Simulation summary

| Crystal | Space group | Method | Remark | Result |
|---|---|---|---|---|
| ClO$_3$ScSe | Pnma | r2SCAN+rVV10 | - | unit cell volume (24 atoms) 381.8 Å³ |
| Ti3BO | Cmcm | DFT-r2SCAN | - | cell volume 230.8 Å³; number of atoms in the cell 20 |
| CaMg28ZnCr2O32 | Fmmm | DFT-HSE06 | - | volume of the conventional unit cell 2445 Å³; number of formula units Z 4 |
| LaAgAs (lanthanum silver arsenide) | P$\bar{6}$m2 | DFT (LDA) | - | unit cell volume (3 atoms) 67.61 Å³ |
| Ba$_2$CdF$_2$Te$_2$ | P$\bar{4}$m2 | SevenNet-0 (machine-learned potential) | - | unit-cell volume 205.7 Å³; number of formula units Z 1 |
| ClLaSe | Pnma | PET-MAD-S 1.6+D3(BJ) (machine-learned potential) | - | conventional cell volume (12 atoms) 298.9 Å³ |
| AlIn$_3$P$_2$Sb$_2$ | Cm | r2SCAN+SOC | - | volume of the unit cell 455.6 Å³; number of formula units Z 2 |
| CaZrC$_4$ (calcium zirconium carbide) | P$\bar{1}$ | DFT-PBEsol | - | unit cell volume (Z = 1) 76.17 Å³; volume per atom 12.69 Å³ |
| GeRa$_2$SiSr$_2$ | P$\bar{4}$m2 | PET-MAD-S 1.6 (machine-learned potential) | - | unit cell volume 248.6 Å³; number of formula units Z 1 |
| Hf3SiO8 | C2 | DFT-r2SCAN | - | volume of the unit cell 253.7 Å³; number of formula units Z 2; volume per atom 10.57 Å³ |
| Li$_3$Mg intermetallic | Fm$\bar{3}$m | PBE+D4 | - | unit-cell volume 326.4 Å³; number of formula units Z 4 |
| Cu₂Co₃Ce | P6/mmm | DFT-r2SCAN | - | volume of the conventional unit cell 85.62 Å³; number of atoms in the cell 6 |
| Ac$_2$BiTe (actinium bismuth telluride) | I4$_1$/amd | DFT-r2SCAN | - | unit cell volume 630.6 Å³; number of atoms in the cell 16; volume per atom 39.41 Å³ |
| Hg$_3$S$_5$SeZn$_3$ | P3m1 | PET-OMAD-S (machine-learned potential) | - | cell volume V 271.8 Å³; number of atoms in the cell 12; volume per atom 22.65 Å³ |
| Sr$_2$TiSnO$_6$ (strontium titanium tin oxide) | P4/mmm | DFT-PBEsol | - | unit-cell volume 125.9 Å³; number of atoms in the cell 10 |
| As$_2$Si$_2$TaV | P4mm | AM05 | - | unit cell volume (6 atoms) 89.02 Å³ |
| Nd$_2$Co$_{14}$Sn$_3$ intermetallic | R3m | DFT-PBE | - | unit-cell volume (hexagonal axes, 57 atoms) 836.8 Å³ |
| ordered Co$_2$AlSi$_{0.5}$Ge$_{1.5}$ | Cm | DFT-PBEsol | - | cell volume V (20 atoms) 257.9 Å³; volume per atom 12.90 Å³ |
| Y$_3$InS$_6$ (yttrium indium sulfide) | R3 | DFT-r2SCAN | - | conventional cell volume (hexagonal axes) 739.2 Å³; number of atoms in the cell 30 |
| Na2SrGeS4 | R3c | revPBE | - | volume of the conventional unit cell (hexagonal axes) 3630 Å³; number of formula units Z 18 |
| zircon-type O$_4$VY | - | DFT-PBEsol | - | conventional cell volume (Z = 4) 315.6 Å³ |
| CrPtNi$_6$ intermetallic | P4/mmm | DFT-PBEsol | - | volume of the unit cell (Z = 1) 88.57 Å³ |
| NaCaCdSb (sodium calcium cadmium antimonide) | F$\bar{4}$3m | HSEsol | - | unit cell volume 425.6 Å³; number of formula units Z 4; volume per atom 26.60 Å³ |
| GeO$_6$TaY | P312 | SevenNet-l3i5 (machine-learned potential) | - | cell volume V (Z = 1) 112.8 Å³ |
| ordered Mo$_{0.5}$W$_{0.5}$Ni$_4$ | P2/m | DFT-HSE06 | doubtful: the cell isn't fully relaxed | conventional cell volume 123.8 Å³; number of atoms in the cell 10 |
| Ag$_6$TiV$_2$F$_{18}$ (silver titanium vanadium fluoride) | P1 | PBE+U | - | volume of the unit cell 443.3 Å³; number of formula units Z 1 |
| SeO3 | P6322 | optB88-vdW | - | unit cell volume 77.81 Å³; number of atoms in the cell 8 |
| HfNb$_4$C$_5$ (hafnium niobium carbide) | R$\bar{3}$m | DFT-r2SCAN | - | unit cell volume (hexagonal axes) 343.9 Å³; number of atoms in the cell 30 |
| MoTiPb₂O₇ | Ima2 | DFT-r2SCAN | - | volume of the unit cell 595.3 Å³; number of formula units Z 4 |
| Ca$_{15}$Cu$_{16}$VO$_{32}$ (calcium copper vanadium oxide) | Fmm2 | r2SCAN+U | - | unit cell volume (256 atoms) 2988 Å³; volume per atom 11.67 Å³ |
| Pb$_4$S$_3$SnTe$_2$ | I4mm | SevenNet-l3i5 (machine-learned potential) | - | volume of the conventional unit cell 605.4 Å³; number of atoms in the cell 20; volume per atom 30.27 Å³ |
| Co2V2O7 | C2/m | DFT-r2SCAN | - | volume of the unit cell (Z = 2) 259.3 Å³ |